Calculations on Au4InSb (space group P2/c) with r²SCAN yield an atomic volume of 21.4 A^3/atom.
Calculations on amorphous silicon calcium oxynitride (Si₀.₅₆Ca₀.₄₄O₀.₉₃₂N₀.₄₁₉) with r2SCAN with HSE06's shift (remark: a learned potential made the glass) yield a theoretical Tauc optical gap of 5.244 eV and a refractive index n at λ = 633 nm of 1.786.
Calculations on tetragonal Ca₂Pd₃CuSb₄ (space group P4̄m2) with r²SCAN yield a N(EF) with SOC of 0.34 per eV per atom.
Calculations on Ba2Y2S5 (space group P21/m) with HSE yield a heat of formation of -2.33 eV per atom.
Calculations on La4Y11S22 (space group C2/m) with r²SCAN yield a 44 component of the elastic stiffness tensor in Voigt notation of 36.4 GPa, a 55 component of the elastic stiffness tensor in Voigt notation of 29.5 GPa, a 66 component of the elastic stiffness tensor in Voigt notation of 33.9 GPa, a 15 component of the elastic stiffness tensor in Voigt notation of 3.7 GPa, a 25 component of the elastic stiffness tensor in Voigt notation of -3.0 GPa and a 35 component of the elastic stiffness tensor in Voigt notation of -1.9 GPa.
With r2SCAN+rVV10, we obtain for a tetragonal lanthanum oxyfluoride (001)/tetragonal barium titanate (100) junction an ideal work of separation of 2.04 J m⁻², a minimum interfacial distance of 1.92 Å and an interfacial dipole shift of 1.07 eV.
With r²SCAN, we obtain for rhombohedral MgCdZn₃S₅ (space group R3m) (-1% biaxial strain in the (0001) plane) a softest optical mode frequency at q = 0 (negative if unstable) of 33.82 cm-1, an orientationally averaged electronic relative permittivity εr,∞ of 5.081, a directionally averaged long-wavelength refractive index of 2.254 and an optical anisotropy Δn (ne − no) of 0.007.
With HSE06+SOC, we obtain for electrons in orthorhombic Ba₄Ti₃O₁₀ (space group Fmm2) a Seebeck coefficient α for a doping density of 1e+18/cm³ at 600 K of -652 μV K⁻¹, a Seebeck coefficient α for a doping density of 1e+19/cm³ at 600 K of -454 μV K⁻¹, a Seebeck coefficient α for a doping density of 1e+20/cm³ at 600 K of -256 μV K⁻¹ and a Seebeck coefficient α for a doping density of 1e+21/cm³ at 600 K of -93 μV K⁻¹.
Calculations on hexagonal YHf₂B₆ (space group P6/mmm) with r²SCAN yield a middle principal plasma frequency normalised by the highest of 1, a fraction of incident solar radiation absorbed by a flat surface of 51 %, a daylight transmittance at a film thickness of 10 nm of 28 %, a plasmonic quality factor −ε1/ε2 at 633 nm of 0.00, a 633 nm reflectivity of 42 % and a polarised reflectance contrast ΔR at 633 nm of 2 points.
Calculations on the (110) face of monoclinic Ba₃Au₂Ge₄ (space group C2/m) (8.3 Å film) with GGA-PBEsol yield a density of electronic states g(E) within roughly 0.2 eV on either side of the Fermi level of 0.665 states/eV per atom.
Calculations on orthorhombic Mg₁₄CoAlO₁₆ (space group Pmmm) with r2SCAN+U yield an Al quadrupolar coupling magnitude of 13.5 MHz and a highest-frequency Al NQR line of 3.69 MHz.
Calculations on a Si monovacancy (V_Si) in low clinoenstatite magnesium metasilicate (site 4e at 0.46 0.16 0.25, in the growth that favours it most) with r2SCAN with HSE06 band edges (remark: further charges may be stable) yield an E_form at the VBM (q = +2) of 3.80 eV, an E_form at the VBM (q = +1) of 4.38 eV, an E_form at the VBM (q = 0) of 6.14 eV, an E_form at the VBM (q = -1) of 9.38 eV, an E_form at the VBM (q = -3) of 14.98 eV and an E_form at the VBM (q = -4) of 18.98 eV.